Simulation summary

Task: estimate the GGA-PBEsol result for V3Mn4Ga (space group R-3m).
Answer: volume 11.6 Å³ per atom

Task: estimate the HSE result for TaBSe (space group #166).
Answer: calculated band gap 0.00 eV

Task: estimate the r2SCAN+rVV10 shifted to the HSE06 gap result for the cesium uranium neptunium selenide Cs3UNp2Se6 (space group #12).
Answer: refractive index at long wavelengths 2.64, electronic permittivity 6.95, refractive index at 589 nm 2.34, birefringence at long wavelengths 0.636, birefringence at 589 nm 0.256 and onset of direct absorption at 1 per μm 0.98 eV

Task: estimate the r2SCAN+rVV10 result for the rubidium holmium uranium sulfide Rb3Ho3US8 (space group #166).
Answer: electron density of states mass 6.7 m_e, effective density of conduction states at 300 K 4.4e+20 per cm³, distance to the next conduction band of its spin 0.03 eV, hole mass 15 m_e, hole density of states mass 7.7 m_e and effective density of valence states at 300 K 5.4e+20 per cm³